Computed values

Formula; Space group; Theory; Remark; Result
ZrHf2S; Cmcm; r2SCAN; -; "volume of the conventional unit cell 304.1 Å³; number of atoms in the cell 16; volume per atom 19.01 Å³"
rhombohedral BaPtAg2In4; R-3m, No. 166; r2SCAN; -; unit cell volume (hexagonal axes, Z = 3) 591.8 Å³
monoclinic LiScSSe; Cc, No. 9; r2SCAN; -; "unit-cell volume (16 atoms) 394.5 Å³; volume per atom 24.65 Å³"
monoclinic SiGe; Cm, No. 8; PBE; -; "volume of the conventional unit cell 527.4 Å³; number of formula units Z 12; volume per atom 21.97 Å³"
tetragonal Nb2MoZn; P4/mmm, No. 123; PBEsol; -; "conventional cell volume 64.07 Å³; number of atoms in the cell 4"
monoclinic BaAl2O4; C2, No. 5; AM05; -; "volume of the conventional unit cell (28 atoms) 420.4 Å³; volume per atom 15.02 Å³"
monoclinic LiBiCl4; C2/m, No. 12; SevenNet-l3i5+D3(BJ) (machine-learned potential); -; volume of the conventional unit cell (12 atoms) 306.2 Å³
HfZrZn2; P4/mmm; HISS; -; "unit-cell volume 72.52 Å³; number of formula units Z 1"
tetragonal AuCd4; I4/mmm, No. 139; HSE06; doubtful: this method may have relaxed the cell to another structure than the given one; cell volume V (10 atoms) 209.3 Å³
trigonal In2Al2PAs3; P3m1, No. 156; PET-MAD-S 1.6 (machine-learned potential); -; "unit cell volume 199.5 Å³; number of formula units Z 1"
hexagonal NaInAsH; P63mc, No. 186; r2SCAN; -; unit cell volume (8 atoms) 170.0 Å³
tetragonal Rb8In27Sb19; P-4, No. 81; r²SCAN+rVV10; -; "unit cell volume 1820 Å³; number of formula units Z 1; volume per atom 33.70 Å³"
cubic TaFeCoPb; F-43m, No. 216; PBEsol; -; "volume of the unit cell 235.0 Å³; number of atoms in the cell 16"
trigonal Zn2BiBr; P3m1, No. 156; LDA; -; "unit cell volume 117.8 Å³; number of atoms in the cell 4; volume per atom 29.46 Å³"
rhombohedral ZnPb3S3Se; R3m, No. 160; BEEF-vdW; -; "unit-cell volume (hexagonal axes, Z = 3) 645.4 Å³; volume per atom 26.89 Å³"
rhombohedral Sn2CGe; R3m, No. 160; LDA; -; "cell volume (hexagonal axes) 255.7 Å³; number of atoms in the cell 12"
cubic InS; Fm-3m, No. 225; r2SCAN; -; "unit cell volume 179.4 Å³; number of formula units Z 4"
trigonal BaSi2; P-3m1; SevenNet-l3i5 (machine-learned potential); -; "volume of the conventional unit cell (Z = 1) 77.67 Å³; volume per atom 25.89 Å³"
orthorhombic La4Te3SeCl4; Fmm2, No. 42; rVV10; -; unit cell volume (Z = 4) 1734 Å³
cubic LiRh2Sn; Fm-3m, No. 225; RPBE; -; unit-cell volume (Z = 4) 243.5 Å³
trigonal TiV2SSe5; P3m1, No. 156; r²SCAN+rVV10; -; unit cell volume (9 atoms) 185.4 Å³
monoclinic Ba4AuGa; C2/c, No. 15; r2SCAN; -; cell volume V (Z = 4) 1046 Å³
orthorhombic CoTi2O5; Cmcm, No. 63; r²SCAN+U+rVV10; -; unit cell volume (Z = 4) 364.8 Å³
monoclinic PaCBr; C2/m, No. 12; r²SCAN+rVV10; -; "volume of the unit cell (Z = 4) 259.3 Å³; volume per atom 21.61 Å³"
Nb2AsC MAX phase; -; PBEsol; -; cell volume (Z = 2) 112.2 Å³
CdHgSe2; R3m; LDA; -; "unit cell volume (hexagonal axes) 333.1 Å³; number of atoms in the cell 12; volume per atom 27.76 Å³"
rhombohedral ScAsS3; R3c, No. 161; PBEsol; -; "unit cell volume (hexagonal axes) 668.6 Å³; number of formula units Z 6"
spinel CdCr2Se4; -; BEEF-vdW; -; conventional cell volume (56 atoms) 1316 Å³
monoclinic GeIBr2; C2/m, No. 12; r²SCAN+D3(BJ); -; "cell volume V 610.4 Å³; number of formula units Z 4"
HfTi6Nb; Amm2; r2SCAN; -; "unit cell volume 288.6 Å³; number of formula units Z 2"
vacancy-ordered double perovskite Cs2PbCl6; -; PBE; -; "volume of the conventional unit cell 1270 Å³; number of formula units Z 4; volume per atom 35.27 Å³"
L1₁-ordered PtCu; -; PET-OMAD-S (machine-learned potential); -; "volume of the conventional unit cell (hexagonal axes) 80.28 Å³; number of atoms in the cell 6"